Calculations on p-type transport in orthorhombic LiSrAs in Pnma with r²SCAN with spin–orbit coupling yield a thermoelectric power (TEP) at 600 K with doping of 1e+18 per cubic centimetre of 535 μV/K, a thermoelectric power (TEP) at 600 K with doping of 1e+19 per cubic centimetre of 341 μV/K, a thermoelectric power (TEP) at 600 K with doping of 1e+20 per cubic centimetre of 171 μV/K and a thermoelectric power (TEP) at 600 K with doping of 1e+21 per cubic centimetre of 71 μV/K.